r2SCAN + SOC predicts that Zr3Pd4As4 in Pm (remark: The undoped crystal's own electrons and holes change the coefficient by 10 μV/K or more up to 10²⁰ per cm³ at 300 K, up to 10²¹ at 600 K and up to 10²¹ at 900 K, and the second set's often at heavier doping and lower temperature too. Those values, of which some even have their sign reversed, hang on the overlap, and on giving electrons and holes the same relaxation time. r2SCAN can close a real gap. HSE06 gives these bands no gap) has a undoped Seebeck coefficient (best conducting, 300 K) of -7 μV/K, a undoped Seebeck coefficient (best conducting, 600 K) of -7 μV/K, a undoped Seebeck coefficient (best conducting, 900 K) of -7 μV/K, a undoped Seebeck coefficient (second, 300 K) of 3 μV/K, a undoped Seebeck coefficient (second, 600 K) of 16 μV/K and a undoped Seebeck coefficient (second, 900 K) of 29 μV/K.